* ZrTa2Zn (F-43m, cubic): r²SCAN unit cell volume 289.6 Å³, number of formula units Z 4
* NbV3Cr2Co2 (I4mm, tetragonal): PET-OMat-S (machine-learned potential) unit cell volume 205.2 Å³, number of formula units Z 2, volume per atom 12.83 Å³
* W2Pt2C (R-3m, rhombohedral): r²SCAN unit-cell volume (hexagonal axes) 202.2 Å³, number of atoms in the cell 15
* Ta8InTe (P42/m, tetragonal): r2SCAN+rVV10 unit cell volume (40 atoms) 730.4 Å³, volume per atom 18.26 Å³
* NaHoF4 (sodium holmium tetrafluoride) (P3, trigonal): HSE06 cell volume V (18 atoms) 216.0 Å³
* Ni3Cr2Ti(PO4)6 (R3): r2SCAN+U conventional cell volume (hexagonal axes) 1256 Å³, number of formula units Z 3, volume per atom 11.63 Å³
* Sr2MgGe3 (Pnma, orthorhombic): r²SCAN unit cell volume 652.8 Å³, number of atoms in the cell 24
* LuLi2Ag3 (P-3m1, trigonal): SOGGA cell volume 104.9 Å³, number of atoms in the cell 6
* ε-InSe (P-6m2): PBE+D4 unit-cell volume (Z = 4) 233.7 Å³, volume per atom 29.21 Å³
* In3GaP4 (R-3m, rhombohedral): r²SCAN volume of the unit cell (hexagonal axes) 473.7 Å³, number of formula units Z 3
* Nb9Se2S2 (C2/m): r²SCAN cell volume (78 atoms) 1500 Å³
* Lu4Ge3 (I-43d, cubic): r²SCAN unit cell volume 633.4 Å³, number of atoms in the cell 28, volume per atom 22.62 Å³